DFT results

Compound & Symmetry & Case & Functional & Remark & Defect formation energy with E_F halfway between the VBM and CBM [eV] \\
\hline
Zn3SeS2 & #9 & Ce-on-Zn substitution, site 4a at 0.02 0.24 0.5, in the growth that favours it most & r2SCAN with HSE06 band edges & further charges may be stable & 1.52 \\
RuAsP & #31 & Ru vacancy, in the growth that favours it most & r2SCAN with HSE06 band edges & further charges may be stable & 3.02 \\
ZrS2 & P63mc & Ta on Zr's site, in the growth that favours it most & r2SCAN+rVV10 with HSE06 band edges & further charges may be stable & 0.12 \\
AgGaTeSe & #9 & Te vacancy, in the growth that favours it most & r2SCAN+rVV10 with HSE06 band edges & - & 1.95 \\